Formula, Symmetry, System, Functional, QP gap Eg from r2SCAN-based G0W0 [eV], Smallest direct QP gap between same-spin bands from single-shot GW on r2SCAN [eV], "CBM spin splitting (G0W0, r²SCAN starting point) [eV]", VBM spin splitting from G0W0 with an r2SCAN starting point [eV]
HfMoO6Ta, P42nm, start: r²SCAN, G0W0 from r2SCAN, 2.73, 2.80, 0.00, 0.00
inverse trirutile Cr2O6W, -, start: r²SCAN, G0W0 from r2SCAN, 2.03, 2.24, 0.00, 0.00